{"compound": "Sr3Sn2GeF18", "space_group": "R32", "method": "r2SCAN meta-GGA", "mixing enthalpy with respect to P312 SrSnF6 and P312 SrGeF6 [meV per atom]": 1.131}